Calculated properties

We ran r2SCAN+rVV10, harmonic on Co2Ge3Se3 (R-3) (element: Ge) and found that its root-mean-square displacement of Ge along one axis at 298 K by r2SCAN with dispersion forces is 0.073 Å.